We ran r²SCAN+SOC on Mg2CdSe3 (Cc) and found that its valence split off energy is 0.36 eV, its valence spin splitting is 0.00 meV and its conduction spin splitting is 0.00 meV.

When NaLi3Mg4F12 (Im-3) is calculated with r²SCAN+SOC, the valence split off energy is 0.014 eV, the valence spin splitting is 0.00 meV, the valence spin splitting coefficient α is 0.00 eV Å, the conduction spin splitting is 0.00 meV and the conduction spin splitting coefficient α is 0.00 eV Å.

When BaZnSbH (P3m1) is calculated with r²SCAN+SOC, the valence split off energy is 0.50 eV, the valence spin splitting is 0.00 meV, the conduction spin splitting is 7 meV and the conduction spin splitting coefficient α is 0.42 eV Å.

We ran r²SCAN+SOC on cubic perovskite strontium metasilicate and found that its valence split off energy is 0.019 eV, its valence spin splitting is 0.00 meV, its valence spin splitting coefficient α is 0.00 eV Å, its conduction spin splitting is 0.00 meV and its conduction spin splitting coefficient α is 0.00 eV Å.

We ran r²SCAN+SOC on LiTlTe$_{2}$ (I$\bar{4}$2d) and found that its valence split off energy is 0.84 eV, its valence spin splitting is 0.00 meV, its valence spin splitting coefficient α is 0.09 eV Å, its conduction spin splitting is 0.00 meV and its conduction spin splitting coefficient α is 0.26 eV Å.

When Ag2ZnGeSe4 (I-4) is calculated with r²SCAN+SOC, the valence split off energy is 0.22 eV, the valence spin splitting is 27 meV, the valence spin splitting coefficient α is 0.39 eV Å, the conduction spin splitting is 0.00 meV and the conduction spin splitting coefficient α is 0.09 eV Å.

We ran r²SCAN+SOC on CaZn$_{3}$Sn$_{4}$O$_{12}$ (Im$\bar{3}$) and found that its valence split off energy is 0.002 eV, its valence spin splitting is 0.00 meV, its valence spin splitting coefficient α is 0.00 eV Å, its conduction spin splitting is 0.00 meV and its conduction spin splitting coefficient α is 0.00 eV Å.